Simulation summary

* CeNI [P4/nmm]: r²SCAN+rVV10 K/μ 1.41, compressional wave velocity 3.42 km/s, transverse elastic wave velocity v_t 2.06 km/s, mean sound speed 2.28 km/s, θ_D 234 K, glass limit of κ_lat 0.50 W m-1 K-1
* SrCr10O15 [Cmce]: r²SCAN+U K/μ 2.04, compressional wave velocity 7.46 km/s, transverse elastic wave velocity v_t 4.06 km/s, mean sound speed 4.53 km/s, θ_D 616 K, glass limit of κ_lat 1.8 W m-1 K-1
* Bi2Te7Cl8 [P-1]: r²SCAN+rVV10 K/μ 2.10, compressional wave velocity 2.69 km/s, transverse elastic wave velocity v_t 1.45 km/s, mean sound speed 1.62 km/s, θ_D 155 K, glass limit of κ_lat 0.32 W m-1 K-1
* Zr4NiCu [I422]: DFT-r2SCAN (remark: metallic, and in good metals electrons carry most of the heat) K/μ 7.25, compressional wave velocity 4.39 km/s, transverse elastic wave velocity v_t 1.50 km/s, mean sound speed 1.70 km/s, θ_D 191 K, glass limit of κ_lat 0.58 W m-1 K-1
* TaMnCo4 [F-43m]: DFT-r2SCAN (remark: metallic, and in good metals electrons carry most of the heat) K/μ 2.41, compressional wave velocity 5.39 km/s, transverse elastic wave velocity v_t 2.79 km/s, mean sound speed 3.12 km/s, θ_D 403 K, glass limit of κ_lat 1.1 W m-1 K-1
* PuSn2 [I41/amd]: DFT-r2SCAN (remark: metallic, and in good metals electrons carry most of the heat) K/μ 2.04, compressional wave velocity 3.12 km/s, transverse elastic wave velocity v_t 1.70 km/s, mean sound speed 1.89 km/s, θ_D 190 K, glass limit of κ_lat 0.41 W m-1 K-1
* Ba4AgAu3 [Pm]: DFT-r2SCAN (remark: metallic, and in good metals electrons carry most of the heat) K/μ 2.46, compressional wave velocity 2.51 km/s, transverse elastic wave velocity v_t 1.29 km/s, mean sound speed 1.45 km/s, θ_D 133 K, glass limit of κ_lat 0.27 W m-1 K-1
* Fe6OF11 [Cm]: r²SCAN+U K/μ 3.11, compressional wave velocity 6.15 km/s, transverse elastic wave velocity v_t 2.92 km/s, mean sound speed 3.29 km/s, θ_D 427 K, glass limit of κ_lat 1.3 W m-1 K-1
* Ta4GeB2As [P-6m2]: DFT-r2SCAN (remark: metallic, and in good metals electrons carry most of the heat) K/μ 1.91, compressional wave velocity 5.28 km/s, transverse elastic wave velocity v_t 2.93 km/s, mean sound speed 3.27 km/s, θ_D 397 K, glass limit of κ_lat 1.0 W m-1 K-1
* ZrTi2Ni2Pd2As4 [Pm]: DFT-r2SCAN (remark: metallic, and in good metals electrons carry most of the heat) K/μ 2.28, compressional wave velocity 5.41 km/s, transverse elastic wave velocity v_t 2.85 km/s, mean sound speed 3.19 km/s, θ_D 376 K, glass limit of κ_lat 0.97 W m-1 K-1
* Mg2HfSn [P4/mmm]: DFT-r2SCAN (remark: metallic, and in good metals electrons carry most of the heat) K/μ 1.48, compressional wave velocity 4.59 km/s, transverse elastic wave velocity v_t 2.74 km/s, mean sound speed 3.03 km/s, θ_D 328 K, glass limit of κ_lat 0.74 W m-1 K-1
* monazite-type CaSeO4 [P21/c]: DFT-r2SCAN K/μ 2.08, compressional wave velocity 5.44 km/s, transverse elastic wave velocity v_t 2.94 km/s, mean sound speed 3.29 km/s, θ_D 415 K, glass limit of κ_lat 1.1 W m-1 K-1
* Ba2Cu2HfSe5 [C2/m]: r²SCAN+rVV10 K/μ 1.87, compressional wave velocity 3.73 km/s, transverse elastic wave velocity v_t 2.08 km/s, mean sound speed 2.32 km/s, θ_D 238 K, glass limit of κ_lat 0.52 W m-1 K-1
* nonacobalt octasulfide (Co9S8) [Fm-3m]: DFT-r2SCAN (remark: metallic, and in good metals electrons carry most of the heat) K/μ 1.61, compressional wave velocity 6.11 km/s, transverse elastic wave velocity v_t 3.56 km/s, mean sound speed 3.95 km/s, θ_D 494 K, glass limit of κ_lat 1.3 W m-1 K-1
* Ta2Ni2Au [P4/mbm]: DFT-r2SCAN (remark: metallic, and in good metals electrons carry most of the heat) K/μ 2.65, compressional wave velocity 4.76 km/s, transverse elastic wave velocity v_t 2.39 km/s, mean sound speed 2.68 km/s, θ_D 326 K, glass limit of κ_lat 0.89 W m-1 K-1
* Cr3RhN [Pm-3m]: DFT-r2SCAN (remark: metallic, and in good metals electrons carry most of the heat) K/μ 1.61, compressional wave velocity 6.27 km/s, transverse elastic wave velocity v_t 3.66 km/s, mean sound speed 4.06 km/s, θ_D 526 K, glass limit of κ_lat 1.4 W m-1 K-1
* ScZrPt2Sn2 [R3m]: DFT-r2SCAN (remark: metallic, and in good metals electrons carry most of the heat) K/μ 2.52, compressional wave velocity 4.53 km/s, transverse elastic wave velocity v_t 2.31 km/s, mean sound speed 2.59 km/s, θ_D 276 K, glass limit of κ_lat 0.66 W m-1 K-1
* Y2Zn [I4/mmm]: DFT-r2SCAN (remark: metallic, and in good metals electrons carry most of the heat) K/μ 1.50, compressional wave velocity 4.43 km/s, transverse elastic wave velocity v_t 2.63 km/s, mean sound speed 2.91 km/s, θ_D 291 K, glass limit of κ_lat 0.61 W m-1 K-1
* C12H6F2N2O4Zn [Fdd2]: r²SCAN+rVV10 K/μ 2.42, compressional wave velocity 3.85 km/s, transverse elastic wave velocity v_t 1.99 km/s, mean sound speed 2.23 km/s, θ_D 302 K, glass limit of κ_lat 0.90 W m-1 K-1
* PuAl4 [Imma]: DFT-r2SCAN (remark: metallic, and in good metals electrons carry most of the heat) K/μ 1.32, compressional wave velocity 5.03 km/s, transverse elastic wave velocity v_t 3.09 km/s, mean sound speed 3.41 km/s, θ_D 382 K, glass limit of κ_lat 0.88 W m-1 K-1
* Mg5Zn [Pmma]: DFT-r2SCAN (remark: metallic, and in good metals electrons carry most of the heat) K/μ 2.09, compressional wave velocity 5.36 km/s, transverse elastic wave velocity v_t 2.90 km/s, mean sound speed 3.23 km/s, θ_D 349 K, glass limit of κ_lat 0.82 W m-1 K-1
* Au3InSn [Pmmn]: DFT-r2SCAN (remark: metallic, and in good metals electrons carry most of the heat) K/μ 8.36, compressional wave velocity 2.78 km/s, transverse elastic wave velocity v_t 0.89 km/s, mean sound speed 1.02 km/s, θ_D 109 K, glass limit of κ_lat 0.33 W m-1 K-1
* TaRhIrGa [I-4m2]: DFT-r2SCAN (remark: metallic, and in good metals electrons carry most of the heat) K/μ 2.77, compressional wave velocity 5.02 km/s, transverse elastic wave velocity v_t 2.48 km/s, mean sound speed 2.78 km/s, θ_D 337 K, glass limit of κ_lat 0.92 W m-1 K-1
* Y4PtCu3 [Pmm2]: DFT-r2SCAN (remark: metallic, and in good metals electrons carry most of the heat) K/μ 3.44, compressional wave velocity 3.94 km/s, transverse elastic wave velocity v_t 1.80 km/s, mean sound speed 2.03 km/s, θ_D 217 K, glass limit of κ_lat 0.54 W m-1 K-1